Computed values

At the PET-MAD-S 1.6 (machine-learned potential) level, hexagonal Hf₂N₂S in P6₃/mmc, No. 194 shows a unit cell volume of 141.9 Å³, a number of formula units Z of 2 and a volume per atom of 14.19 Å³.
According to r2SCAN, tetragonal Cs₃Rh₆Pb₂Bi₄ in I4/mmm, No. 139 has a cell volume of 886.2 Å³ and a number of atoms in the cell of 30.
According to PET-OMAD-S (machine-learned potential), monoclinic BaWAs₃ in C2/m, No. 12 has a unit-cell volume of 559.8 Å³ and a number of formula units Z of 4.
At the PBEsol level, CaYCo2Ge2 in C2/m shows a cell volume V of 217.9 Å³, a number of formula units Z of 2 and a volume per atom of 18.16 Å³.
At the HSE06 level, PbCd3Se3Te in Pmm2 shows a unit cell volume (8 atoms) of 265.3 Å³.
According to r2SCAN, orthorhombic In₃PAs₂ in C222₁, No. 20 has a volume of the unit cell (Z = 4) of 660.8 Å³ and a volume per atom of 27.54 Å³.
At the r2SCAN level, La3Y3TaNbO14 in P1 shows a cell volume V (Z = 1) of 308.4 Å³.
At the r2SCAN level, orthorhombic Ag₃Cu₃Ga₂ in Pmmm, No. 47 shows a cell volume V of 116.8 Å³ and a number of formula units Z of 1.
According to PBEsol, tetragonal Pt₃Si in I4/mcm, No. 140 has a volume of the conventional unit cell (16 atoms) of 231.9 Å³ and a volume per atom of 14.50 Å³.
At the r2SCAN level, B2 TiNi in Pm-3m shows a conventional cell volume (2 atoms) of 26.70 Å³ and a volume per atom of 13.35 Å³.
According to r2SCAN, cubic Mg₂IrAg in Fm3̄m, No. 225 has a unit cell volume (Z = 4) of 256.3 Å³.
According to PBEsol, HfMn3P2 in I4mm has a unit-cell volume (12 atoms) of 155.8 Å³ and a volume per atom of 12.98 Å³.
According to PBE, tetragonal ReNi₄Ir₃ in P4̄m2, No. 115 has a volume of the conventional unit cell (8 atoms) of 101.8 Å³.
According to r2SCAN+rVV10, triclinic WSb₂Se₅ in P1̄, No. 2 has a volume of the unit cell (64 atoms) of 1603 Å³.
At the r2SCAN level, PbBeZnSe3 in P3m1 shows a unit cell volume of 149.7 Å³ and a number of atoms in the cell of 6.
According to PBE, tetragonal Ga₂AlAs₂Sb in I4̄m2, No. 119 has a cell volume V of 308.7 Å³, a number of atoms in the cell of 12 and a volume per atom of 25.73 Å³.
According to PBE, A15 Zr₃Au has a unit-cell volume of 168.4 Å³ and a number of formula units Z of 2.
At the r2SCAN level, tetragonal MgAc₂O₄ in I4/mmm, No. 139 shows a volume of the conventional unit cell (14 atoms) of 205.2 Å³.
According to HSE06+D3(BJ), orthorhombic Sn₂S₃Te in Pmn2₁, No. 31 has a unit cell volume of 290.8 Å³, a number of atoms in the cell of 12 and a volume per atom of 24.23 Å³.
According to r2SCAN, MgTiN2 in R-3m has a cell volume V (hexagonal axes) of 117.2 Å³, a number of atoms in the cell of 12 and a volume per atom of 9.770 Å³.
According to r2SCAN+rVV10, InBr in Pm-3m has a unit cell volume (2 atoms) of 60.42 Å³.
According to LDA, RbCsZn2As2 in P-3m1 has a unit cell volume (6 atoms) of 166.4 Å³ and a volume per atom of 27.74 Å³.
At the r2SCAN level, rhombohedral Sc₄AgIn₂Ga in R3̄m, No. 166 shows a volume of the conventional unit cell (hexagonal axes) of 502.6 Å³ and a number of formula units Z of 3.
According to HSE03, Pt4Ag2Se3S3 in P3m1 has a conventional cell volume (12 atoms) of 240.7 Å³ and a volume per atom of 20.06 Å³.
According to r2SCAN, monoclinic Gd₃ScO₆ in P2₁/c, No. 14 has a cell volume V (20 atoms) of 273.0 Å³.
According to MACE-MPA-0 (machine-learned potential), orthorhombic BaSrZrRuO₆ in Pmmm, No. 47 has a unit cell volume (Z = 1) of 141.0 Å³.
At the r2SCAN level, Ba2HfSi2O8 in P-3 shows a unit cell volume (Z = 1) of 215.9 Å³.
According to PET-OMat-S (machine-learned potential), CaGa2Si2 in P-3m1 has a unit-cell volume of 107.2 Å³, a number of atoms in the cell of 5 and a volume per atom of 21.43 Å³.
At the PET-OMat-S (machine-learned potential) level, CaCoNiP2 in I-4m2 shows a unit cell volume (Z = 2) of 142.1 Å³.
According to r2SCAN, monoclinic YAlN₂ in C2/m, No. 12 has a unit cell volume (Z = 4) of 223.5 Å³.
According to MS2, tetragonal ScYAl₂N₄ in P4mm, No. 99 has a volume of the unit cell (8 atoms) of 88.06 Å³.
At the mBEEF level, BaCa3O4 in Cmmm shows a volume of the unit cell of 256.5 Å³ and a number of atoms in the cell of 16.